First-principles data

| crystal | space group | theory | result |
|---|---|---|---|
| TiAg2O3 | C2/c | r2SCAN + spin-orbit coupling | magnitude of the valence-band spin splitting 0.00 meV; VB spin-splitting coefficient α 0.00 eV Å; spin splitting of the conduction band 0.00 meV; spin-splitting coefficient α_CB 0.00 eV Å |
| C16H12BrNO | P-1 | r2SCAN + spin-orbit coupling | magnitude of the valence-band spin splitting 0.00 meV; VB spin-splitting coefficient α 0.00 eV Å; spin splitting of the conduction band 0.00 meV; spin-splitting coefficient α_CB 0.00 eV Å |
| MgAcGeCl | R-3m | r2SCAN + spin-orbit coupling | magnitude of the valence-band spin splitting 0.00 meV; VB spin-splitting coefficient α 0.00 eV Å; spin splitting of the conduction band 0.00 meV; spin-splitting coefficient α_CB 0.00 eV Å |
| C9H15NO2 | P1 | r2SCAN + spin-orbit coupling | magnitude of the valence-band spin splitting 0.00 meV; spin splitting of the conduction band 0.00 meV |
| LuBr2Cl | C2/m | r2SCAN + spin-orbit coupling | magnitude of the valence-band spin splitting 0.00 meV; VB spin-splitting coefficient α 0.00 eV Å; spin splitting of the conduction band 0.00 meV; spin-splitting coefficient α_CB 0.00 eV Å |
| In2Ca5As6 | Pbam | r2SCAN + spin-orbit coupling | magnitude of the valence-band spin splitting 0.00 meV; VB spin-splitting coefficient α 0.00 eV Å; spin splitting of the conduction band 0.00 meV; spin-splitting coefficient α_CB 0.00 eV Å |
| K2ZrAs2 | Ibam | r2SCAN + spin-orbit coupling | magnitude of the valence-band spin splitting 0.00 meV; VB spin-splitting coefficient α 0.00 eV Å; spin splitting of the conduction band 0.00 meV; spin-splitting coefficient α_CB 0.00 eV Å |
| RbGe3As3 | Pnma | r2SCAN + spin-orbit coupling | magnitude of the valence-band spin splitting 0.00 meV; VB spin-splitting coefficient α 0.00 eV Å; spin splitting of the conduction band 0.00 meV; spin-splitting coefficient α_CB 0.00 eV Å |
| SnHgAg2Te3S | Cm | r2SCAN + spin-orbit coupling | magnitude of the valence-band spin splitting 220 meV; VB spin-splitting coefficient α 2.3 eV Å; spin splitting of the conduction band 98 meV; spin-splitting coefficient α_CB 2.2 eV Å |
| C7H12Cl2O | P-1 | r2SCAN + spin-orbit coupling | magnitude of the valence-band spin splitting 0.00 meV; VB spin-splitting coefficient α 0.00 eV Å; spin splitting of the conduction band 0.00 meV; spin-splitting coefficient α_CB 0.00 eV Å |
| SnF4 | Ccce | r2SCAN + spin-orbit coupling | magnitude of the valence-band spin splitting 0.00 meV; VB spin-splitting coefficient α 0.00 eV Å; spin splitting of the conduction band 0.00 meV; spin-splitting coefficient α_CB 0.00 eV Å |
| InCu2BiSe4 | I-42m | r2SCAN + spin-orbit coupling | magnitude of the valence-band spin splitting 37 meV; spin splitting of the conduction band 220 meV; spin-splitting coefficient α_CB 1.4 eV Å |
| Cs2SnBr5F | I4mm | r2SCAN + spin-orbit coupling | magnitude of the valence-band spin splitting 0.00 meV; spin splitting of the conduction band 0.00 meV |
| AlMgLiH6 | P42nm | r2SCAN + spin-orbit coupling | magnitude of the valence-band spin splitting 0.00 meV; spin splitting of the conduction band 0.00 meV |
| C6H12O4 | P2/c | r2SCAN + spin-orbit coupling | magnitude of the valence-band spin splitting 0.00 meV; VB spin-splitting coefficient α 0.00 eV Å; spin splitting of the conduction band 0.00 meV; spin-splitting coefficient α_CB 0.00 eV Å |
| LaCaF5 | C2/c | r2SCAN + spin-orbit coupling | magnitude of the valence-band spin splitting 0.00 meV; VB spin-splitting coefficient α 0.00 eV Å; spin splitting of the conduction band 0.00 meV; spin-splitting coefficient α_CB 0.00 eV Å |
| AgBS2 | R3c | r2SCAN + spin-orbit coupling | magnitude of the valence-band spin splitting 49 meV; VB spin-splitting coefficient α 0.28 eV Å; spin splitting of the conduction band 2 meV |
| Na(H2SeO3)(HSeO3) | Pc | r2SCAN + spin-orbit coupling | magnitude of the valence-band spin splitting 0.00 meV; spin splitting of the conduction band 7 meV |
| Cs2Ca(SeO3)2 | R-3m | r2SCAN + spin-orbit coupling | magnitude of the valence-band spin splitting 0.00 meV; VB spin-splitting coefficient α 0.00 eV Å; spin splitting of the conduction band 0.00 meV; spin-splitting coefficient α_CB 0.00 eV Å |
| BiPbO2I | I4mm | r2SCAN + spin-orbit coupling | magnitude of the valence-band spin splitting 23 meV; spin splitting of the conduction band 410 meV; spin-splitting coefficient α_CB 2.0 eV Å |
| SiO2 | Ia-3d | r2SCAN + spin-orbit coupling | magnitude of the valence-band spin splitting 0.00 meV; VB spin-splitting coefficient α 0.00 eV Å; spin splitting of the conduction band 0.00 meV; spin-splitting coefficient α_CB 0.00 eV Å |
| C8H12N2O8Zn | P21/c | r2SCAN + spin-orbit coupling | magnitude of the valence-band spin splitting 0.00 meV; VB spin-splitting coefficient α 0.00 eV Å; spin splitting of the conduction band 0.00 meV; spin-splitting coefficient α_CB 0.00 eV Å |
| BiKGeO4 | P21/m | r2SCAN + spin-orbit coupling | magnitude of the valence-band spin splitting 0.00 meV; VB spin-splitting coefficient α 0.00 eV Å; spin splitting of the conduction band 0.00 meV; spin-splitting coefficient α_CB 0.00 eV Å |
| C13H11NS2 | P-1 | r2SCAN + spin-orbit coupling | magnitude of the valence-band spin splitting 0.00 meV; VB spin-splitting coefficient α 0.00 eV Å; spin splitting of the conduction band 0.00 meV; spin-splitting coefficient α_CB 0.00 eV Å |
| InAg4F7 | P-1 | r2SCAN + spin-orbit coupling | magnitude of the valence-band spin splitting 0.00 meV; VB spin-splitting coefficient α 0.00 eV Å; spin splitting of the conduction band 0.00 meV; spin-splitting coefficient α_CB 0.00 eV Å |
| BiCs3Cl6 | C2/c | r2SCAN + spin-orbit coupling | magnitude of the valence-band spin splitting 0.00 meV; VB spin-splitting coefficient α 0.00 eV Å; spin splitting of the conduction band 0.00 meV; spin-splitting coefficient α_CB 0.00 eV Å |
| C16H10N4O8Zn2 | P21/c | r2SCAN + spin-orbit coupling | magnitude of the valence-band spin splitting 0.00 meV; VB spin-splitting coefficient α 0.00 eV Å; spin splitting of the conduction band 0.00 meV; spin-splitting coefficient α_CB 0.00 eV Å |
| RhCuS2 | R3m | r2SCAN + spin-orbit coupling | magnitude of the valence-band spin splitting 13 meV; spin splitting of the conduction band 87 meV |
| Bi2ScNaK2 | Ibam | r2SCAN + spin-orbit coupling | magnitude of the valence-band spin splitting 0.00 meV; VB spin-splitting coefficient α 0.00 eV Å; spin splitting of the conduction band 0.00 meV; spin-splitting coefficient α_CB 0.00 eV Å |
| C12H18Cl2N2O2 | P-1 | r2SCAN + spin-orbit coupling | magnitude of the valence-band spin splitting 0.00 meV; VB spin-splitting coefficient α 0.00 eV Å; spin splitting of the conduction band 0.00 meV; spin-splitting coefficient α_CB 0.00 eV Å |
| CuCa2LiN2 | P42/mnm | r2SCAN + spin-orbit coupling | magnitude of the valence-band spin splitting 0.00 meV; VB spin-splitting coefficient α 0.00 eV Å; spin splitting of the conduction band 0.00 meV; spin-splitting coefficient α_CB 0.00 eV Å |
| Ti2AlRbO6 | C2/c | r2SCAN + spin-orbit coupling | magnitude of the valence-band spin splitting 0.00 meV; VB spin-splitting coefficient α 0.00 eV Å; spin splitting of the conduction band 0.00 meV; spin-splitting coefficient α_CB 0.00 eV Å |